r2SCAN predicts that trigonal AlBe3AgS5 (P31m) has a magnetic moment per formula unit of 0.00 μB.
WC gives MnFePdNi (Pmmm) a magnetic moment per formula unit of 0.00 μB.
r2SCAN+rVV10 predicts that YZnAsO (P4/nmm, No. 129) has a magnetic moment per formula unit of 0.00 μB.
PBEsol gives Li2VS2 (Fmm2) (remark: another spin order may be lower) a magnetic moment per formula unit of 1.84 μB.
r2SCAN gives Rb<sub>2</sub>W<sub>4</sub>O<sub>13</sub> (Pbcm, No. 57) a magnetic moment per formula unit of 0.00 μB.
optB86b-vdW gives InOCl (Pmmn) a magnetic moment per formula unit of 0.00 μB.
r2SCAN+rVV10 gives NiAg (Cmmm) a magnetic moment per formula unit of 0.45 μB.
HSE06 predicts that VAu (P4/nmm, No. 129) (remark: other calculations of this phase find no net moment) has a magnetic moment per formula unit of 1.04 μB.
r2SCAN gives NaCuMn<sub>2</sub>F<sub>8</sub> (P2, No. 3) a magnetic moment per formula unit of 8.00 μB.
PBEsol predicts that Pt<sub>3</sub>Ni<sub>2</sub> (C2/m, No. 12) has a magnetic moment per formula unit of 2.17 μB.
rev-vdW-DF2 gives SmHoIn2O6 (Amm2) (remark: 4f moments left out) a magnetic moment per formula unit of 0.00 μB.
r2SCAN predicts that Sr<sub>3</sub>V<sub>2</sub>H<sub>2</sub>O<sub>5</sub> (I4/mmm, No. 139) has a magnetic moment per formula unit of 0.00 μB.
r2SCAN+U gives tetragonal MoFeSr3O7 (I4mm) a magnetic moment per formula unit of 0.00 μB.
r2SCAN+rVV10 gives CaCoSi (P4/nmm) a magnetic moment per formula unit of 0.00 μB.
r2SCAN predicts that CaDy<sub>2</sub>Te<sub>4</sub> (C2/m, No. 12) (remark: 4f moments left out) has a magnetic moment per formula unit of 0.00 μB.
BEEF-vdW predicts that Lu2Ru2Al (C2/c) has a magnetic moment per formula unit of 0.00 μB.